Al$_2$ZrO$_5$ (Cmcm); r2SCAN; cell volume (Z = 4): 356.7 Å³; volume per atom: 11.15 Å³